Simulation summary

When tetragonal Ti2Sr2O5 (P4/mmm, #123) (double counting: following, bands: r2scan, kelvin: 600, wavelength: 633) is calculated with r2SCAN+DMFT at 600 K with no U on the anions, the paramagnet's gap in DMFT's optics is 0.0 eV, the reflectance at 633 nm by DMFT is 24 %, the absorption coefficient at 633 nm by DMFT is 8.6 per μm, the weight of the conductivity under 0.5 eV by DMFT, as a share of the bands' is 83 % and the solar absorptance of a metal's flat surface by DMFT is 71 %.